1. SnHfO$_3$ (R3m), starting from the R3c structure: DFT (r2SCAN) static dielectric constant ε$_0$ 21.7
2. Li$_2$LaLuTe$_4$ (P2/m): DFT-PBEsol (remark: doubtful) static dielectric constant ε$_0$ 21.5
3. rock-salt RbI (Fm-3m): BLYP static dielectric constant ε$_0$ 6.2 [measured: static permittivity 4.94 (298 K, at 5 kHz)]
4. Ba$_4$CaCu$_2$O$_6$(CO$_3$) (Amm2): DFT (r2SCAN) static dielectric constant ε$_0$ 14.5
5. Cu$_2$B$_2$Se$_3$S (C2): DFT (r2SCAN) static dielectric constant ε$_0$ 9.8
6. Au$_2$AsPO$_8$ (C2), uniaxially strained by +2.4% along [010]: DFT (r2SCAN) static dielectric constant ε$_0$ 5.8
7. AgAlS2 (Pna21), at 2 GPa: r²SCAN+D4 static dielectric constant ε$_0$ 7.4
8. CsIn$_5$S$_8$ (C2/m): DFT (r2SCAN) static dielectric constant ε$_0$ 22.8